## Pa<sub>3</sub>Rh<sub>3</sub>Sb<sub>4</sub> (space group I-43d), oxygen-for-antimony substitution, in the growth that favours it most
r2SCAN with HSE06 band edges results
defect formation energy at the valence band maximum (q = +1): 3.09 eV
defect formation energy at the valence band maximum (q = -1): 3.96 eV
defect formation energy at the valence band maximum (q = -2): 4.49 eV
defect formation energy at the valence band maximum (q = -3): 5.49 eV

## CoSbS (space group Pbca), N on S's site, in the growth that favours it most
r2SCAN with HSE06 band edges results
defect formation energy at the valence band maximum (q = 0): 3.59 eV
defect formation energy at the valence band maximum (q = -1): 4.04 eV

## Cs2SO4 (space group Pnma), interstitial O, in the growth that favours it most
r2SCAN with HSE06 band edges results
defect formation energy at the valence band maximum (q = +2): 2.02 eV
defect formation energy at the valence band maximum (q = +1): 1.92 eV
defect formation energy at the valence band maximum (q = 0): 3.07 eV
defect formation energy at the valence band maximum (q = -1): 6.30 eV
defect formation energy at the valence band maximum (q = -2): 12.56 eV

## Sr<sub>6</sub>Sc<sub>2</sub>Al<sub>4</sub>O<sub>15</sub> (space group C2), iron-for-scandium substitution, in the growth that favours it most
r2SCAN with HSE06 band edges results
defect formation energy at the valence band maximum (q = 0): 0.75 eV
defect formation energy at the valence band maximum (q = -1): 4.34 eV
defect formation energy at the valence band maximum (q = -2): 10.08 eV
defect formation energy at the valence band maximum (q = -3): 15.42 eV